{"formula": "LaSn2", "sg": "Cmmm", "xc": "SevenNet-0 (machine-learned potential)", "unit cell volume (Z = 4) [Å³]": 352.4}
{"formula": "TlNbSe2", "sg": "P-6m2", "xc": "r2SCAN+rVV10", "volume of the conventional unit cell (Z = 1) [Å³]": 90.56}
{"formula": "LaTa2Ge2", "sg": "I4/mmm", "xc": "r2SCAN meta-GGA", "conventional cell volume [Å³]": 207.1, "number of atoms in the cell": 10, "volume per atom [Å³]": 20.71}
{"formula": "Bi2OS2", "sg": "P4/nmm", "xc": "rev-vdW-DF2", "unit cell volume [Å³]": 219.7, "number of atoms in the cell": 10}
{"formula": "two-layer pseudowollastonite (calcium metasilicate)", "sg": "C2/c", "xc": "r2SCAN meta-GGA", "volume of the unit cell (Z = 12) [Å³]": 792.0}
{"formula": "NaBaBO3", "sg": "C2/m", "xc": "HSE06 hybrid DFT", "conventional cell volume (Z = 4) [Å³]": 325.7, "volume per atom [Å³]": 13.57}
{"formula": "Hg2AsP3", "sg": "Pc", "xc": "r2SCAN+rVV10", "unit cell volume [Å³]": 284.2, "number of formula units Z": 2, "volume per atom [Å³]": 23.68}
{"formula": "ErCuZn2O4", "sg": "P-3m1", "xc": "r2SCAN meta-GGA", "unit cell volume [Å³]": 105.4, "number of formula units Z": 1, "volume per atom [Å³]": 13.18}
{"formula": "fcc platinum", "xc": "TPSS", "unit-cell volume (4 atoms) [Å³]": 61.41}
{"formula": "Cs2Hg3Zr2S8", "sg": "P-1", "xc": "GGA-PBEsol", "unit-cell volume (15 atoms) [Å³]": 427.2, "volume per atom [Å³]": 28.48}
{"formula": "hexagonal close-packed lutetium", "xc": "GGA-PBE", "volume of the conventional unit cell [Å³]": 58.32, "number of atoms in the cell": 2, "volume per atom [Å³]": 29.16}
{"formula": "L21 CeAu2In", "xc": "r2SCAN meta-GGA", "unit cell volume [Å³]": 361.0, "number of formula units Z": 4, "volume per atom [Å³]": 22.56}
{"formula": "strontium metatantalate", "sg": "P4/mmm", "xc": "r2SCAN meta-GGA", "unit-cell volume (9 atoms) [Å³]": 123.8}
{"formula": "spodumene (LiAlSi2O6)", "xc": "r2SCAN meta-GGA", "volume of the conventional unit cell [Å³]": 389.2, "number of formula units Z": 4}
{"formula": "Mg2In9Sn", "sg": "P4/mmm", "xc": "r2SCAN meta-GGA", "cell volume (Z = 1) [Å³]": 301.1, "volume per atom [Å³]": 25.09}
{"formula": "Zr3S", "sg": "R-3c", "xc": "GGA-PBEsol", "unit cell volume (hexagonal axes, 24 atoms) [Å³]": 505.8}
{"formula": "Ba3MgCd2O6", "sg": "C2", "xc": "WC", "cell volume V [Å³]": 443.7, "number of atoms in the cell": 24}
{"formula": "HgZnS2", "sg": "P63mc", "xc": "PET-MAD-S 1.6 (machine-learned potential)", "unit cell volume [Å³]": 181.4, "number of atoms in the cell": 8, "volume per atom [Å³]": 22.67}
{"formula": "chalcopyrite silver gallium telluride", "xc": "TM", "volume of the conventional unit cell [Å³]": 479.5, "number of atoms in the cell": 16, "volume per atom [Å³]": 29.97}
{"formula": "rhombohedral LaNiO3", "xc": "GGA-PBEsol", "cell volume (hexagonal axes, 30 atoms) [Å³]": 328.1}
{"formula": "V2Pd", "sg": "Cmmm", "xc": "r2SCAN meta-GGA", "unit cell volume [Å³]": 165.7, "number of formula units Z": 4}
{"formula": "BaZn7O8", "sg": "P3m1", "xc": "GGA-PBEsol", "unit cell volume (Z = 1) [Å³]": 208.7}
{"formula": "Hf3Pt", "sg": "P63/mmc", "xc": "GGA-PBEsol", "unit-cell volume [Å³]": 154.1, "number of atoms in the cell": 8, "volume per atom [Å³]": 19.26}
{"formula": "LiAlSi2As4", "sg": "Pna21", "xc": "r2SCAN meta-GGA", "unit cell volume [Å³]": 696.3, "number of atoms in the cell": 32}